First-principles data

| crystal | symmetry | system | theory | remark | result |
|---|---|---|---|---|---|
| antipolar orthorhombic zirconia | - | Cl on the O site, site 8c at 0.13 0.71 0.37 | HSE | further charges may be stable | charge-state transition level (+1/0) referenced to the VBM 4.99 eV; charge-state transition level (+1/0) under the CBM 0.39 eV |
| Cu₂GaAlSe₂S₂ | C2 | N on the Se site | r²SCAN with HSE06 band edges | further charges may be stable | charge-state transition level (0/-1) referenced to the VBM 0.45 eV; charge-state transition level (0/-1) under the CBM 1.72 eV |
| ruthenium aluminum silicide Ru₃Al₂Si₃ | P-1 | vanadium on the Ru site, site 2i at 0.04 0.29 0.42 | HSE | - | charge-state transition level (-2/-3) referenced to the VBM 0.27 eV; charge-state transition level (-2/-3) under the CBM 0.33 eV |
| zinc sulfide | P3m1 | interstitial H | HSE | - | charge-state transition level (+1/-1) referenced to the VBM 2.21 eV; charge-state transition level (+1/-1) under the CBM 1.18 eV |
| CdZnS2 | P-4m2 | Ni on Zn's site | HSE | - | charge-state transition level (0/-1) referenced to the VBM 2.28 eV; charge-state transition level (0/-1) under the CBM 0.26 eV |
| wurtzite aluminum nitride | - | C on the N site | r²SCAN | C_N(+4) may not be converged | charge-state transition level (+4/+1) referenced to the VBM -0.43 eV |
| amorphous N₀.₅₇₁₄Si₀.₄₂₈₆ | - | In on the Si site, mean over sites | HSE | this method failed its lab check in oxides; a learned potential made the glass; the carrier often lies away from the defect | charge-state transition level (0/-1) referenced to the VBM 0.80 eV; charge-state transition level (0/-1) under the CBM 3.41 eV; charge-state transition level (-1/-2) referenced to the VBM 3.43 eV; charge-state transition level (-1/-2) under the CBM 0.78 eV; charge-state transition level (-2/-3) referenced to the VBM 3.42 eV; charge-state transition level (-2/-3) under the CBM 0.79 eV |
| CsSmSiS₄ | P2₁2₁2₁ | Si antisite on the S site, site 4a at 0.12 0.07 0.22 | r²SCAN+rVV10 with HSE06 band edges | 4f levels left out | charge-state transition level (+2/+1) referenced to the VBM 1.42 eV; charge-state transition level (+2/+1) under the CBM 2.40 eV; charge-state transition level (+1/0) referenced to the VBM 1.81 eV; charge-state transition level (+1/0) under the CBM 2.01 eV; charge-state transition level (-1/-2) referenced to the VBM 3.03 eV; charge-state transition level (-1/-2) under the CBM 0.79 eV |
| boron carbide | Cm | N on the C site, site 2a at 0.57 0 0.92 | r²SCAN with HSE06 band edges | - | charge-state transition level (+1/-1) referenced to the VBM 2.72 eV; charge-state transition level (+1/-1) under the CBM 1.08 eV |
| Zn₂GaPN₄ | I-4 | interstitial H | HSE | - | charge-state transition level (+1/-1) referenced to the VBM 3.09 eV; charge-state transition level (+1/-1) under the CBM 0.79 eV |
| Y₄N₂S₃ | Pnnm | native S interstitial | HSE | further charges may be stable | charge-state transition level (0/-2) referenced to the VBM 1.42 eV; charge-state transition level (0/-2) under the CBM 0.71 eV |
| lanthanum zirconium oxide La₄Zr₃O₁₂ | P1 | interstitial H | DD-RSH-CAM | - | charge-state transition level (+1/-1) referenced to the VBM 4.38 eV; charge-state transition level (+1/-1) under the CBM 2.19 eV |
| monoclinic hafnium oxide | P2₁/c | pair made of Sn on the Hf site and interstitial Cu | r²SCAN | some electrons of Sn_Hf–Cu_i(-3) may be the host's own; the host may rearrange around Sn_Hf–Cu_i(-3) | charge-state transition level (-1/-3) referenced to the VBM 4.37 eV |
| barium calcium oxide BaCaO₂ | Pnma | Mn on the Ca site | r²SCAN with HSE06 band edges | - | charge-state transition level (+3/+2) referenced to the VBM 0.66 eV; charge-state transition level (+3/+2) under the CBM 3.61 eV; charge-state transition level (+2/+1) referenced to the VBM 1.33 eV; charge-state transition level (+2/+1) under the CBM 2.93 eV; charge-state transition level (+1/0) referenced to the VBM 2.31 eV; charge-state transition level (+1/0) under the CBM 1.96 eV |
| scheelite lanthanum niobate | - | native O interstitial | HSE | - | charge-state transition level (+2/+1) referenced to the VBM 0.93 eV; charge-state transition level (+2/+1) under the CBM 4.84 eV; charge-state transition level (+1/0) referenced to the VBM 1.03 eV; charge-state transition level (+1/0) under the CBM 4.74 eV; charge-state transition level (0/-2) referenced to the VBM 2.63 eV; charge-state transition level (0/-2) under the CBM 3.15 eV |
| Mg₂Cd₂Te₃Se | C2 | Mg vacancy | DD-RSH-CAM | further charges may be stable | charge-state transition level (-1/-2) referenced to the VBM 1.25 eV; charge-state transition level (-1/-2) under the CBM 1.63 eV |
| barium gallium niobium oxide Ba₂GaNbO₆ | Fm-3m | Si on the Ga site | DD-RSH-CAM | further charges may be stable | charge-state transition level (+1/0) referenced to the VBM 4.53 eV; charge-state transition level (+1/0) under the CBM 1.31 eV |
| Ba2TiS4 | Pnma | Cl on S's site, site 4c at 0.02 0.25 0.91 | r²SCAN+rVV10 with HSE06 band edges | further charges may be stable | charge-state transition level (+1/0) referenced to the VBM 2.25 eV; charge-state transition level (+1/0) under the CBM 0.71 eV |
| KNa2YSi6O15 | Imma | Na on K's site | r²SCAN with HSE06 band edges | - | charge-state transition level (+1/0) referenced to the VBM 1.27 eV; charge-state transition level (+1/0) under the CBM 5.44 eV |
| α-molybdenum trioxide | Pnma | Sb on the Mo site | r²SCAN+rVV10 with HSE06 band edges | - | charge-state transition level (0/-1) referenced to the VBM 2.04 eV; charge-state transition level (0/-1) under the CBM 1.23 eV |
| cubic scandium oxide | - | pair made of Mg on the Sc site and N on the O site | r²SCAN | - | charge-state transition level (+3/+2) referenced to the VBM 0.36 eV; charge-state transition level (+2/+1) referenced to the VBM 1.40 eV; charge-state transition level (+1/0) referenced to the VBM 1.41 eV; charge-state transition level (0/-1) referenced to the VBM 1.37 eV; charge-state transition level (-1/-2) referenced to the VBM 2.07 eV |
| Ca9CdO10 | C2/m | In on Cd's site | HSE | - | charge-state transition level (+1/-1) referenced to the VBM 4.21 eV; charge-state transition level (+1/-1) under the CBM 0.88 eV |
| magnesium scandium sulfide thiospinel | - | Cl on the S site | HSE | - | charge-state transition level (+1/0) referenced to the VBM 2.59 eV; charge-state transition level (+1/0) under the CBM 0.04 eV |
| YPSe3S | P-1 | F on S's site | HSE | - | charge-state transition level (+1/0) referenced to the VBM 0.77 eV; charge-state transition level (+1/0) under the CBM 1.38 eV; charge-state transition level (0/-1) referenced to the VBM 1.10 eV; charge-state transition level (0/-1) under the CBM 1.05 eV |